{"formula": "Th(C₂O₄)₂·4H₂O", "sg": "No. 15", "xc": "r2SCAN with spin–orbit coupling", "magnitude of the valence-band spin splitting [meV]": 0.00, "coefficient α of the SOC-induced valence-band spin splitting [eV Å]": 0.00, "magnitude of the conduction-band spin splitting [meV]": 0.00, "spin-splitting parameter α of the conduction band [eV Å]": 0.00}
{"formula": "BiTa(P₂O₇)₂", "sg": "No. 14", "xc": "r2SCAN with spin–orbit coupling", "magnitude of the valence-band spin splitting [meV]": 0.00, "coefficient α of the SOC-induced valence-band spin splitting [eV Å]": 0.00, "magnitude of the conduction-band spin splitting [meV]": 0.00, "spin-splitting parameter α of the conduction band [eV Å]": 0.00}
{"formula": "PtIn8O8", "sg": "Fm-3m", "xc": "r2SCAN with spin–orbit coupling", "magnitude of the valence-band spin splitting [meV]": 0.00, "coefficient α of the SOC-induced valence-band spin splitting [eV Å]": 0.00, "magnitude of the conduction-band spin splitting [meV]": 0.00, "spin-splitting parameter α of the conduction band [eV Å]": 0.00}
{"formula": "BaAcBS₄", "sg": "No. 11", "xc": "r2SCAN with spin–orbit coupling", "magnitude of the valence-band spin splitting [meV]": 0.00, "coefficient α of the SOC-induced valence-band spin splitting [eV Å]": 0.00, "magnitude of the conduction-band spin splitting [meV]": 0.00, "spin-splitting parameter α of the conduction band [eV Å]": 0.00}
{"formula": "BeInAlS₄", "sg": "No. 82", "xc": "r2SCAN with spin–orbit coupling", "magnitude of the valence-band spin splitting [meV]": 0.00, "magnitude of the conduction-band spin splitting [meV]": 0.00}
{"formula": "RbHgF₅", "sg": "No. 12", "xc": "r2SCAN with spin–orbit coupling", "magnitude of the valence-band spin splitting [meV]": 0.00, "coefficient α of the SOC-induced valence-band spin splitting [eV Å]": 0.00, "magnitude of the conduction-band spin splitting [meV]": 0.00, "spin-splitting parameter α of the conduction band [eV Å]": 0.00}
{"formula": "(N₂H₆)Cl₂", "sg": "No. 205", "xc": "r2SCAN with spin–orbit coupling", "magnitude of the valence-band spin splitting [meV]": 0.00, "coefficient α of the SOC-induced valence-band spin splitting [eV Å]": 0.00, "magnitude of the conduction-band spin splitting [meV]": 0.00, "spin-splitting parameter α of the conduction band [eV Å]": 0.00}
{"formula": "Cs₂TiSeS₂", "sg": "No. 63", "xc": "r2SCAN with spin–orbit coupling", "magnitude of the valence-band spin splitting [meV]": 0.00, "coefficient α of the SOC-induced valence-band spin splitting [eV Å]": 0.00, "magnitude of the conduction-band spin splitting [meV]": 0.00, "spin-splitting parameter α of the conduction band [eV Å]": 0.00}
{"formula": "Rb₄H₂S", "sg": "No. 141", "xc": "r2SCAN with spin–orbit coupling", "magnitude of the valence-band spin splitting [meV]": 0.00, "coefficient α of the SOC-induced valence-band spin splitting [eV Å]": 0.00, "magnitude of the conduction-band spin splitting [meV]": 0.00, "spin-splitting parameter α of the conduction band [eV Å]": 0.00}
{"formula": "Cs₂MgH₄", "sg": "No. 139", "xc": "r2SCAN with spin–orbit coupling", "magnitude of the valence-band spin splitting [meV]": 0.00, "coefficient α of the SOC-induced valence-band spin splitting [eV Å]": 0.00, "magnitude of the conduction-band spin splitting [meV]": 0.00, "spin-splitting parameter α of the conduction band [eV Å]": 0.00}
{"formula": "CsRb₂SiF₇", "sg": "No. 127", "xc": "r2SCAN with spin–orbit coupling", "magnitude of the valence-band spin splitting [meV]": 0.00, "coefficient α of the SOC-induced valence-band spin splitting [eV Å]": 0.00, "magnitude of the conduction-band spin splitting [meV]": 0.00, "spin-splitting parameter α of the conduction band [eV Å]": 0.00}
{"formula": "BaCuAlP₂", "sg": "No. 67", "xc": "r2SCAN with spin–orbit coupling", "magnitude of the valence-band spin splitting [meV]": 0.00, "coefficient α of the SOC-induced valence-band spin splitting [eV Å]": 0.00, "magnitude of the conduction-band spin splitting [meV]": 0.00, "spin-splitting parameter α of the conduction band [eV Å]": 0.00}